First-principles data

Formula; Symmetry; Functional; Remark; Result
Bi3SeS3; P21/m; HSE06 + spin-orbit coupling; -; "intrinsic electrical conductivity in the most conductive direction divided by the relaxation time at 300 K 410 ×10¹⁸ per Ω m s; intrinsic electrical conductivity in the most conductive direction divided by the relaxation time at 600 K 400 ×10¹⁸ per Ω m s; intrinsic electrical conductivity in the most conductive direction divided by the relaxation time at 900 K 390 ×10¹⁸ per Ω m s; σ_2/τ (undoped, 300 K) 260 ×10¹⁸ per Ω m s; σ_2/τ (undoped, 600 K) 260 ×10¹⁸ per Ω m s; σ_2/τ (undoped, 900 K) 250 ×10¹⁸ per Ω m s"
PdSeO3; C2/m; r2SCAN + spin-orbit coupling; The undoped crystal's own electrons and holes change the coefficient by 10 μV/K or more up to 10¹⁸ per cm³ at 600 K and up to 10¹⁹ at 900 K, and the second set's often at heavier doping and lower temperature too. Those values, of which some even have their sign reversed, hang on the gap, and on giving electrons and holes the same relaxation time. r2SCAN usually makes a gap too narrow. HSE06 gives these bands a gap of 2.18 eV; "undoped conductivity σ divided by scattering time τ at 600 K 0.011 ×10¹⁸ per Ω m s; undoped conductivity σ divided by scattering time τ at 900 K 0.18 ×10¹⁸ per Ω m s"
Ba4PdO6; No. 167; r2SCAN + spin-orbit coupling; -; "intrinsic a-axis conductivity per unit relaxation time (σ_a/τ) at T = 900 K 0.00029 ×10¹⁸ per Ω m s; undoped conductivity σ along lattice vector c divided by scattering time τ at 900 K 0.00049 ×10¹⁸ per Ω m s"
AgHg2BS4; Pmn21; HSE06 + spin-orbit coupling; -; undoped conductivity σ divided by scattering time τ at 900 K 0.00028 ×10¹⁸ per Ω m s
Ag2GeTeS2; No. 44; r2SCAN + spin-orbit coupling; The undoped crystal's own electrons and holes change the coefficient by 10 μV/K or more up to 10¹⁸ per cm³ at 600 K and up to 10¹⁹ at 900 K, and the second set's often at heavier doping and lower temperature too. Those values, of which some even have their sign reversed, hang on the gap, and on giving electrons and holes the same relaxation time. r2SCAN usually makes a gap too narrow. HSE06 gives these bands a gap of 0.97 eV; "undoped conductivity σ divided by scattering time τ at 300 K 0.00042 ×10¹⁸ per Ω m s; undoped conductivity σ divided by scattering time τ at 600 K 0.070 ×10¹⁸ per Ω m s; undoped conductivity σ divided by scattering time τ at 900 K 0.55 ×10¹⁸ per Ω m s"
SrAuScTe3; No. 11; HSE06 + spin-orbit coupling; -; "smallest eigenvalue of the σ/τ tensor at zero doping and 300 K 6.1e-06 ×10¹⁸ per Ω m s; smallest eigenvalue of the σ/τ tensor at zero doping and 600 K 0.0043 ×10¹⁸ per Ω m s; smallest eigenvalue of the σ/τ tensor at zero doping and 900 K 0.049 ×10¹⁸ per Ω m s"
Rb2SnAs2; No. 72; r2SCAN + spin-orbit coupling; The undoped crystal's own electrons and holes change the coefficient by 10 μV/K or more up to 10¹⁸ per cm³ at 900 K, and the second set's often at heavier doping and lower temperature too. Those values hang on the gap, and on giving electrons and holes the same relaxation time. r2SCAN usually makes a gap too narrow; "intrinsic a-axis conductivity per unit relaxation time (σ_a/τ) at T = 600 K 9.3e-06 ×10¹⁸ per Ω m s; intrinsic a-axis conductivity per unit relaxation time (σ_a/τ) at T = 900 K 0.0011 ×10¹⁸ per Ω m s; relaxation-time-normalized electrical conductivity of the undoped crystal parallel to the b axis at 600 K 1.2e-05 ×10¹⁸ per Ω m s; relaxation-time-normalized electrical conductivity of the undoped crystal parallel to the b axis at 900 K 0.0013 ×10¹⁸ per Ω m s; undoped conductivity σ along lattice vector c divided by scattering time τ at 600 K 3.8e-05 ×10¹⁸ per Ω m s; undoped conductivity σ along lattice vector c divided by scattering time τ at 900 K 0.0059 ×10¹⁸ per Ω m s"
Li2BaMg2Si2; R-3m; r2SCAN + spin-orbit coupling; The undoped crystal's own electrons and holes change the coefficient by 10 μV/K or more up to 10²⁰ per cm³ at 300 K, up to 10²⁰ at 600 K and up to 10²⁰ at 900 K, and the second set's often at heavier doping and lower temperature too. Those values, of which some even have their sign reversed, hang on the overlap, and on giving electrons and holes the same relaxation time. r2SCAN can close a real gap. HSE06 gives these bands no gap; "intrinsic a-axis conductivity per unit relaxation time (σ_a/τ) at T = 300 K 9.8 ×10¹⁸ per Ω m s; intrinsic a-axis conductivity per unit relaxation time (σ_a/τ) at T = 600 K 15 ×10¹⁸ per Ω m s; intrinsic a-axis conductivity per unit relaxation time (σ_a/τ) at T = 900 K 21 ×10¹⁸ per Ω m s; undoped conductivity σ along lattice vector c divided by scattering time τ at 300 K 9.4 ×10¹⁸ per Ω m s; undoped conductivity σ along lattice vector c divided by scattering time τ at 600 K 14 ×10¹⁸ per Ω m s; undoped conductivity σ along lattice vector c divided by scattering time τ at 900 K 18 ×10¹⁸ per Ω m s"